r²SCAN+rVV10 run on monoclinic ditin trisulfide [P2_1/m, #11], temperature: 600 K finished: frequency below which phonons contribute 50% of κ_L in 100 nm grains = 41 cm⁻¹, frequency below which phonons contribute 90% of κ_L in 100 nm grains = 134 cm⁻¹
DFT (r2SCAN) run on BaMg2Au3 [Cmcm] finished: 5p orbital population per Ba atom (occupied states) = 6.0, normalized first moment of the occupied Ba 5p projected density of states about E_F = -14.24 eV, 5d orbital population per Au atom (occupied states) = 9.8, normalized first moment of the occupied Au 5d projected density of states about E_F = -4.73 eV
DFT (r2SCAN) run on tetragonal Cu3Pd4Mg (001) surface [P4/mmm, #123], terminated by 2 Pd, with 2 Cu beneath finished: workfunction = 4.61 eV
DFT-PBEsol run on monoclinic GaAlCu2O4 [P2/m, #10], SL with (m, n) = (1, 1) finished: V/N = 10.4 A^3/atom
hybrid DFT (HSE06) run on monoclinic MgCa3Ge2Te2O14 [C2/m, #12] finished: V/N = 11.5 A^3/atom
r²SCAN with spin–orbit coupling run on tetragonal Pt3DyB [P4mm, #99] (remark: The undoped crystal's own electrons and holes change the coefficient by 10 μV/K or more up to 10²¹ per cm³ at 300 K, up to 10²¹ at 600 K and up to 10²¹ at 900 K, and the second set's often at heavier doping and lower temperature too. Those values, of which some even have their sign reversed, hang on the overlap, and on giving electrons and holes the same relaxation time. r2SCAN can close a real gap. In the DFT code and without spin-orbit coupling, HSE06 gives these bands no gap) finished: intrinsic carrier concentration at 300 K = 2.5e+21 per cm³, intrinsic carrier concentration at 600 K = 2.5e+21 per cm³, intrinsic carrier concentration at 900 K = 2.6e+21 per cm³
BEEF-vdW run on tetragonal PbMg2SiAs4 [I-4, #82] (remark: without LO-TO splitting) finished: highest optical phonon frequency at Γ = 355 cm⁻¹
DFT (r2SCAN) run on L12 trinickel aluminide, point defect Li_Ni, substituted fraction x = 1/24 finished: DOS near E_F (about ±0.4 eV) = 0.641 states/eV per atom, spin polarisation near the Fermi level = -44.93 %, net spin magnetisation per cell = 5.858 μB, maximum site-projected spin moment = 0.375 μB